DFT results

[DFT-HSE06] SnZnCu2Se2S2 (Fmm2, #42): conventional cell volume (32 atoms) = 696.3 Å³
[PBE+D3(BJ)] TaW2MoS8 (Pmm2): unit cell volume = 211.8 Å³, number of formula units Z = 1
[DFT-r2SCAN] FeNi3 (R-3m): cell volume (hexagonal axes) = 389.9 Å³, number of formula units Z = 9, volume per atom = 10.83 Å³
[DFT-r2SCAN] GaInZn3N4 (P1, #1): unit cell volume = 355.1 Å³, number of formula units Z = 3
[DFT-r2SCAN] Nb4O9I2 (Imm2): cell volume (30 atoms) = 518.4 Å³
[r2SCAN+U] ScFe2Ba3O9 (P-3m1, #164): unit cell volume = 192.8 Å³, number of formula units Z = 1, volume per atom = 12.85 Å³
[DFT-PBE] Hg7S6Se (R3m): volume of the unit cell (hexagonal axes, 42 atoms) = 1157 Å³
[DFT-r2SCAN] WFeN2 (P6_3mc, #186): unit-cell volume = 78.40 Å³, number of atoms in the cell = 8
[DFT-r2SCAN] Pd4Sr2H (F-43m, #216): unit cell volume (28 atoms) = 513.5 Å³
[DFT-PBEsol] LaMn2Si2N (Cmmm): unit cell volume = 166.2 Å³, number of formula units Z = 2
[PET-OMat-S (machine-learned potential)] PtFeF6 (R-3, #148): unit cell volume (hexagonal axes, 24 atoms) = 326.5 Å³
[DFT-r2SCAN] Zr2ZnC (P63/mmc): unit cell volume (8 atoms) = 136.6 Å³